Simulation summary

Within HISS, Heusler TiCu2Al (ε = +3% along [110], all other strain components zero) is found to have a lowest Γ-point phonon frequency excluding acoustic modes (imaginary reported as negative) of 131.6 cm^-1.

Within r²SCAN, LaPt2Ga in Pnma is found to have a N(EF) of 0.54 per eV per atom.

Within r²SCAN, IrPd5Al6 in Immm is found to have an optical dielectric constant (real part, 633 nm) of -7.5 and an ε″(633 nm) of 3.9.

TiVGaC in P63mc was studied in r²SCAN, where its bulk modulus B0 equals 172 GPa.

Within PBEsol, LaY2Cu in P4mm is found to have a volume of 26.9 A^3/atom.

CdMoF6 in R-3 was studied in r²SCAN+U, where its formation energy equals -2.64 eV atom⁻¹.

Mg6AgIn in P-6m2 was studied in r²SCAN, where its ρλ product along the least favorable axis equals 15.5 ×10⁻¹⁶ Ω m².

CaCrMnP2 in I-4m2 (+3% (100) biaxial strain, out-of-plane dimension fixed) was studied in PET-OMat-S (machine-learned potential), where its lowest Γ-point phonon frequency excluding acoustic modes (imaginary reported as negative) equals 139.3 cm^-1.

Within HSE06 + spin-orbit coupling, Al0.625Ga0.375N/AlN on Al0.625Ga0.375N(0001) is found to have a conduction-band edge of AlN above that of Al0.625Ga0.375N of 0.625 eV, a theoretical Eg(Al0.625Ga0.375N) of 4.61 eV and a theoretical Eg(AlN) of 5.43 eV.

CsNaZn2P2 in P4mm was studied in B3PW91, where its theoretical direct gap Eg,dir equals 1.647 eV.

SrCa5Mg4 in P4/mmm was studied in r²SCAN, where its ρλ product along the least favorable axis equals 16.4 ×10⁻¹⁶ Ω m².

The point defect V_Hg in Mg3HgS4 in P-43m was studied in r²SCAN with HSE06 band edges (remark: further charges may be stable), where its emission linewidth at 300 K for electron capture by the -1 charge state equals 0.42 eV.